TaNbAsSb (Cm, No. 8) was studied in DFT (r2SCAN), where its formation energy equals -0.40 eV atom⁻¹.
AgInGa₂Cl₈ (P-3, No. 147) was studied in r2SCAN+rVV10, where its formation energy equals -1.24 eV atom⁻¹.
Within vdW-DF-cx, LaAuAgGe₂ (I-4m2, No. 119) (remark: doubtful: it includes the strain energy of another functional's geometry) is found to have a formation energy of -0.56 eV atom⁻¹.
Cr₃Cu (Pm-3n, No. 223) was studied in optB86b-vdW (remark: doubtful: it includes the strain energy of another functional's geometry), where its formation energy equals 0.24 eV atom⁻¹.
Within DFT (r2SCAN), pyrite CuS₂ is found to have a formation energy of -0.18 eV atom⁻¹.
Within HSEsol, zinc blende MgS is found to have a formation energy of -1.57 eV atom⁻¹. Measurements on MgS (Fm-3m) find a formation enthalpy of -346 kJ/mol (298.15 K).
Within DFT (LDA), Cu4In4Te3SeS4 (P1) (remark: doubtful: it includes the strain energy of another functional's geometry) is found to have a formation energy of -0.40 eV atom⁻¹.
Within r2SCAN+rVV10, Li₄IBrCl₂ (Pmn2₁, No. 31) is found to have a formation energy of -1.81 eV atom⁻¹.
Nb₃ZrTi₂N₆ (P4/mmm, No. 123) was studied in DFT (r2SCAN), where its formation energy equals -1.51 eV atom⁻¹.
LaNi₂Zn₃ (P6/mmm, No. 191) was studied in DFT (r2SCAN), where its formation energy equals -0.35 eV atom⁻¹.
BaAcCrO₄ (I4mm, No. 107) was studied in r2SCAN+U, where its formation energy equals -3.10 eV atom⁻¹.
Within DFT (LDA), CsK₂F₃ (P-3m1, No. 164) (remark: doubtful: it includes the strain energy of another functional's geometry) is found to have a formation energy of -2.86 eV atom⁻¹.
Within r2SCAN+rVV10, Cs2MnZrS4 (Fddd) is found to have a formation energy of -1.54 eV atom⁻¹.
Within DFT-PBEsol, In₅Cl₂Br₃ (C2/m, No. 12) is found to have a formation energy of -0.71 eV atom⁻¹.
ZnInSbTe (R3m, No. 160) was studied in r2SCAN+rVV10, where its formation energy equals -0.26 eV atom⁻¹.
Within r2SCAN+rVV10, Mo₂Se₅ (P1, No. 1) is found to have a formation energy of -0.63 eV atom⁻¹.
Within r2SCAN+rVV10, Bi2SnS4 (R-3m) is found to have a formation energy of -0.42 eV atom⁻¹.
Within DFT-PBEsol, rhombohedral AgTaO₃ (R3c, No. 161) is found to have a formation energy of -2.02 eV atom⁻¹.
Within PET-OMat-S (machine-learned potential), TiNbGaAl (Pmmm) is found to have a formation energy of -0.39 eV atom⁻¹.
Within DFT (r2SCAN), V₂Se₃ (P-1, No. 2) (remark: not the ground state) is found to have a formation energy of -1.00 eV atom⁻¹.
Within DFT (r2SCAN), Rh₃Bi₄ (C2/m, No. 12) is found to have a formation energy of -0.17 eV atom⁻¹.
ZnCuMo₂O₈ (P-1, No. 2) was studied in DFT-PBEsol, where its formation energy equals -1.67 eV atom⁻¹.
Within r2SCAN+rVV10, RbGdBeS3 (Cmcm) is found to have a formation energy of -1.78 eV atom⁻¹.
Within hybrid DFT (HSE06), TiIrSi (P-62m, No. 189) (remark: doubtful: it includes the strain energy of another functional's geometry) is found to have a formation energy of -1.13 eV atom⁻¹.